Compound	Space group	expt.	Functional	Remark	Result
copper molybdate	Cmcm	-	r²SCAN	-	crystallographic density Dx 4.76 g/cc; energy above the lowest-energy combination of other phases 35 meV atom⁻¹; E_coh 5.10 eV per atom
Sr24Ti7GeO40	I-4m2	-	r2SCANh	-	crystallographic density Dx 4.84 g/cc; energy above the lowest-energy combination of other phases 63 meV atom⁻¹
Ba6ZrTi4TaN12	P21/m	-	r²SCAN	-	crystallographic density Dx 6.11 g/cc; energy above the lowest-energy combination of other phases 26 meV atom⁻¹; E_coh 5.74 eV per atom; N(EF) 0.15 per eV per atom
La2Ni2Sn3Sb	Pmma	-	r²SCAN	-	crystallographic density Dx 7.66 g/cc; energy above the lowest-energy combination of other phases 68 meV atom⁻¹; E_coh 4.41 eV per atom; N(EF) 0.44 per eV per atom
silver bismuth sulfide	R-3m	AgBiS2 (matildite, P-3m1): density 6.9 g/cm³ (specific gravity of mineral)	r2SCAN+rVV10	-	crystallographic density Dx 7.23 g/cc; energy above the lowest-energy combination of other phases -3 meV atom⁻¹; E_coh 3.30 eV per atom
MnFeGe	P-3m1	-	r²SCAN	-	crystallographic density Dx 7.74 g/cc; energy above the lowest-energy combination of other phases 97 meV atom⁻¹; E_coh 3.98 eV per atom; N(EF) 0.57 per eV per atom
Fe88P12 glass	-	-	r²SCAN	a learned potential made the glass	dens. 7.288 g/cc; mean coordination 12.4; average bond length 2.575 angstrom; formation energy per atom -0.0144 eV per atom
amorphous Si51Al23B16Ca10 oxynitride with 29% N	-	-	r2SCAN+rVV10	a learned potential made the glass	dens. 2.684 g/cc; Young modulus 115.300 GPa; average cation coordination 4.121; average bond length 1.795 angstrom; formation energy per atom -2.416 eV per atom